[r2SCAN+rVV10 shifted to the HSE06 gap] trigonal NaLiTcBr₆ in P3̄1c: calculated onset above band gap = 0.06 eV, onset of direct absorption at 10 per μm = 2.85 eV, direct absorption at 589 nm = 0.00 per μm, efficiency of an ideal solar cell 0.5 μm thick by direct absorption = 8.5 %
[r2SCAN] tetragonal Y₂Ni₃P₄ in P4̄m2 (remark: metallic, and in good metals electrons carry most of the heat): electronic thermal conductivity by Wiedemann Franz at 300 K = 23 W/(m K), bulk over shear modulus = 1.58, longitudinal sound speed = 6.71 km/s, transverse sound speed = 3.93 km/s, mean sound speed = 4.36 km/s, Debye temperature = 525 K, minimum lattice thermal conductivity = 1.3 W/(m K)
[r2SCAN] ε-tricopper antimonide: bulk modulus = 97 GPa
[MACE-MPA-0 (machine-learned potential)] tetragonal Mg₃TiAg₄ in P4/mmm: elastic constant C44 = 43.22 GPa, Poisson's ratio (Hill average) = 0.319, longitudinal speed of sound in a polycrystal = 3.961 km/s, transverse speed of sound in a polycrystal = 2.043 km/s, elastic Debye temperature = 257.6 K
[r2SCAN] tetragonal Ta₄Nb₅W in P4/mmm: shear modulus = 49.3 GPa, Young's modulus = 136 GPa, Poisson ratio = 0.38, density = 12.8 g/cm³, hydrostatic bulk modulus = 197 GPa, universal anisotropy index = 0.19
[PBE0] cubic MgO (magnesium oxide) in Fm3̄m, complex of a hydrogen interstitial and titanium incorporated on the magnesium sublattice (Hᵢ–Ti(Mg)): transition level above valence band (+3/+2) = 3.08 eV, transition level above valence band (+2/+1) = 4.10 eV, transition level above valence band (+1/0) = 4.43 eV, transition level above valence band (0/-1) = 5.96 eV
[HSE06+D3] trigonal AlAsSiS in P3m1, +0.5% biaxial strain parallel to (0001): mean electron effective mass = 0.56 m_e
[PBEsol] Ba2CoN in I4/mcm: density = 5.43 g/cm³, energy above competing phases = -41 meV/atom, states at Fermi level = 1.01 per eV per atom